Calculated properties

Calculations on orthorhombic AsHoSe (Pnma) (T = 300 K) with DFT (r2SCAN) (remark: metallic, and in good metals electrons carry most of the heat; the lattice part leaves out scattering by electrons, so may be too high) yield a phonon thermal conductivity along the a axis of 2.6 W/m-K, a lattice contribution to the b-axis thermal conductivity of 7.9 W/m-K and a κ$_{ph}$ ∥ c of 6.9 W/m-K. Calculations on rhombohedral GaO$_{6}$RhSr$_{3}$ (R-3c) (T = 300 K) with DFT (r2SCAN) yield a κ$_{lat}$ of 3.3 W/m-K, a monoisotopic lattice thermal conductivity of 3.3 W/m-K, a lattice thermal conductivity at a crystallite size of 100 nm of 2.7 W/m-K, a lattice thermal diffusivity of 1.3 mm²/s, a volumetric heat capacity at constant volume of 2.57 MJ/(m³ K) and a heat-capacity-weighted mean anharmonic linewidth relative to frequency (%) of 5.3. Calculations on monoclinic AsSb$_{3}$Sn$_{2}$Zn$_{2}$ (C2) (T = 600 K) with r²SCAN+rVV10 yield a κ$_{lat}$ of 4.9 W/m-K, a monoisotopic lattice thermal conductivity of 5.0 W/m-K, a lattice thermal conductivity at a crystallite size of 100 nm of 2.6 W/m-K, a lattice thermal diffusivity of 3.5 mm²/s, a volumetric heat capacity at constant volume of 1.39 MJ/(m³ K) and a heat-capacity-weighted mean anharmonic linewidth relative to frequency (%) of 2.8. With r²SCAN+rVV10, we obtain for monoclinic Ag$_{2}$GaInSe$_{2}$Te$_{2}$ (C2) (T = 300 K) a κ$_{lat}$ of 0.58 W/m-K, a monoisotopic lattice thermal conductivity of 0.58 W/m-K, a lattice thermal conductivity at a crystallite size of 100 nm of 0.51 W/m-K, a lattice thermal diffusivity of 0.42 mm²/s, a volumetric heat capacity at constant volume of 1.39 MJ/(m³ K) and a heat-capacity-weighted mean anharmonic linewidth relative to frequency (%) of 6.5. Calculations on Ca2VO3 (P-3m1) (at 300 K) with r²SCAN+U yield a κ$_{lat}$ of 26 W/m-K, a monoisotopic lattice thermal conductivity of 27 W/m-K, a lattice thermal conductivity at a crystallite size of 100 nm of 16 W/m-K, a lattice thermal diffusivity of 9.4 mm²/s, a volumetric heat capacity at constant volume of 2.76 MJ/(m³ K) and a heat-capacity-weighted mean anharmonic linewidth relative to frequency (%) of 0.84. Calculations on orthorhombic CuLa$_{2}$S$_{5}$Ti (Cmc2$_{1}$) (T = 600 K) with DFT (r2SCAN) yield a phonon thermal conductivity along the a axis of 2.0 W/m-K, a lattice contribution to the b-axis thermal conductivity of 1.1 W/m-K and a κ$_{ph}$ ∥ c of 1.3 W/m-K. With DFT (r2SCAN), we obtain for orthorhombic BeCd$_{2}$O$_{3}$ (Cmc2$_{1}$) (T = 600 K) a phonon thermal conductivity along the a axis of 2.5 W/m-K, a lattice contribution to the b-axis thermal conductivity of 2.8 W/m-K and a κ$_{ph}$ ∥ c of 3.2 W/m-K. Calculations on Cs2HgSe2 (Pbam) (at 300 K) with r²SCAN+rVV10 yield a κ$_{lat}$ of 0.50 W/m-K, a monoisotopic lattice thermal conductivity of 0.51 W/m-K, a lattice thermal conductivity at a crystallite size of 100 nm of 0.43 W/m-K, a lattice thermal diffusivity of 0.49 mm²/s, a volumetric heat capacity at constant volume of 1.02 MJ/(m³ K) and a heat-capacity-weighted mean anharmonic linewidth relative to frequency (%) of 4.6. Calculations on rhombohedral CrO$_{6}$Y$_{3}$ (R-3) (T = 600 K) with r²SCAN+U yield a κ$_{lat}$ of 6.2 W/m-K, a monoisotopic lattice thermal conductivity of 6.2 W/m-K, a lattice thermal conductivity at a crystallite size of 100 nm of 4.1 W/m-K, a lattice thermal diffusivity of 2.1 mm²/s, a volumetric heat capacity at constant volume of 2.89 MJ/(m³ K) and a heat-capacity-weighted mean anharmonic linewidth relative to frequency (%) of 2.6. With DFT (r2SCAN), we obtain for orthorhombic Hf$_{2}$K$_{2}$O$_{5}$ (Pnna) (T = 300 K) a κ$_{lat}$ of 1.8 W/m-K, a monoisotopic lattice thermal conductivity of 1.8 W/m-K, a lattice thermal conductivity at a crystallite size of 100 nm of 1.5 W/m-K, a lattice thermal diffusivity of 0.80 mm²/s, a volumetric heat capacity at constant volume of 2.27 MJ/(m³ K) and a heat-capacity-weighted mean anharmonic linewidth relative to frequency (%) of 4.7. With r²SCAN+rVV10, we obtain for CsEr6CI12 (R-3) (at 600 K) a κ$_{lat}$ of 0.30 W/m-K, a monoisotopic lattice thermal conductivity of 0.30 W/m-K, a lattice thermal conductivity at a crystallite size of 100 nm of 0.27 W/m-K, a lattice thermal diffusivity of 0.26 mm²/s, a volumetric heat capacity at constant volume of 1.16 MJ/(m³ K) and a heat-capacity-weighted mean anharmonic linewidth relative to frequency (%) of 6.9. With DFT (r2SCAN), we obtain for orthorhombic AlBO$_{4}$Sn (Pnma) (T = 600 K) a κ$_{lat}$ of 3.8 W/m-K, a monoisotopic lattice thermal conductivity of 3.9 W/m-K, a lattice thermal conductivity at a crystallite size of 100 nm of 3.0 W/m-K, a lattice thermal diffusivity of 1.2 mm²/s, a volumetric heat capacity at constant volume of 3.13 MJ/(m³ K) and a heat-capacity-weighted mean anharmonic linewidth relative to frequency (%) of 2.8. Calculations on 2H-AgCoO2 (P63/mmc) (at 600 K) with r²SCAN+U yield a phonon thermal conductivity along the a axis of 42 W/m-K, a lattice contribution to the b-axis thermal conductivity of 42 W/m-K and a κ$_{ph}$ ∥ c of 19 W/m-K. Calculations on tetragonal Ba$_{2}$MoO$_{8}$W (I-4) (T = 300 K) with DFT (r2SCAN) yield a κ$_{lat}$ of 2.2 W/m-K, a monoisotopic lattice thermal conductivity of 2.2 W/m-K, a lattice thermal conductivity at a crystallite size of 100 nm of 1.7 W/m-K, a lattice thermal diffusivity of 1.2 mm²/s, a volumetric heat capacity at constant volume of 1.91 MJ/(m³ K) and a heat-capacity-weighted mean anharmonic linewidth relative to frequency (%) of 2.4. With DFT (r2SCAN), we obtain for Ca2Hf3S8 (C2/m) (at 300 K) a phonon thermal conductivity along the a axis of 3.0 W/m-K, a lattice contribution to the b-axis thermal conductivity of 3.6 W/m-K and a κ$_{ph}$ ∥ c of 4.5 W/m-K. Calculations on hexagonal AlLa$_{3}$S$_{7}$Zn (P6$_{3}$) (T = 600 K) with DFT (r2SCAN) yield a phonon thermal conductivity along the a axis of 0.87 W/m-K, a lattice contribution to the b-axis thermal conductivity of 0.87 W/m-K and a κ$_{ph}$ ∥ c of 1.2 W/m-K. Calculations on monoclinic B$_{5}$H$_{2}$InO$_{10}$ (C2) (T = 600 K) with DFT (r2SCAN) yield a phonon thermal conductivity along the a axis of 7.2 W/m-K, a lattice contribution to the b-axis thermal conductivity of 7.3 W/m-K and a κ$_{ph}$ ∥ c of 6.5 W/m-K. With DFT (r2SCAN), we obtain for tetragonal N$_{4}$SiSnZn$_{2}$ (I-4) (T = 600 K) a phonon thermal conductivity along the a axis of 18 W/m-K, a lattice contribution to the b-axis thermal conductivity of 18 W/m-K and a κ$_{ph}$ ∥ c of 18 W/m-K. With r²SCAN+rVV10, we obtain for BaYAgTe2Se (Cmcm) (at 600 K) a phonon thermal conductivity along the a axis of 1.2 W/m-K, a lattice contribution to the b-axis thermal conductivity of 0.72 W/m-K and a κ$_{ph}$ ∥ c of 0.91 W/m-K. Calculations on monoclinic O$_{11}$Ti$_{4}$Y$_{2}$ (C2/c) (T = 600 K) with DFT (r2SCAN) yield a phonon thermal conductivity along the a axis of 1.4 W/m-K, a lattice contribution to the b-axis thermal conductivity of 2.1 W/m-K and a κ$_{ph}$ ∥ c of 1.8 W/m-K. Calculations on orthorhombic CuGaO$_{4}$Pt (Imma) (T = 300 K) with DFT (r2SCAN) yield a phonon thermal conductivity along the a axis of 6.8 W/m-K, a lattice contribution to the b-axis thermal conductivity of 8.4 W/m-K and a κ$_{ph}$ ∥ c of 6.6 W/m-K. With DFT (r2SCAN), we obtain for triclinic Ca$_{3}$Cr$_{3}$N$_{5}$ (P-1) (T = 600 K) a κ$_{lat}$ of 1.8 W/m-K, a monoisotopic lattice thermal conductivity of 1.8 W/m-K, a lattice thermal conductivity at a crystallite size of 100 nm of 1.6 W/m-K, a lattice thermal diffusivity of 0.62 mm²/s, a volumetric heat capacity at constant volume of 2.92 MJ/(m³ K) and a heat-capacity-weighted mean anharmonic linewidth relative to frequency (%) of 6.4. Calculations on MgCdTe2 (R3m) (at 300 K) with r²SCAN+rVV10 yield a phonon thermal conductivity along the a axis of 6.1 W/m-K, a lattice contribution to the b-axis thermal conductivity of 6.1 W/m-K and a κ$_{ph}$ ∥ c of 5.4 W/m-K. Calculations on SrAl2Si2O8 (P-3c1) (at 600 K) with DFT (r2SCAN) yield a κ$_{lat}$ of 3.5 W/m-K, a monoisotopic lattice thermal conductivity of 3.5 W/m-K, a lattice thermal conductivity at a crystallite size of 100 nm of 3.0 W/m-K, a lattice thermal diffusivity of 1.3 mm²/s, a volumetric heat capacity at constant volume of 2.62 MJ/(m³ K) and a heat-capacity-weighted mean anharmonic linewidth relative to frequency (%) of 2.7.